Simulation summary

At the r²SCAN+rVV10 level, NiV₂Se₅ [Cmcm, #63] shows an electronic density of states at the Fermi level N(E_F) of 0.22 per eV per atom.
According to r²SCAN, Mg₂Co₃Ga [P6₃/mmc, #194] has an electronic density of states at the Fermi level N(E_F) of 0.32 per eV per atom.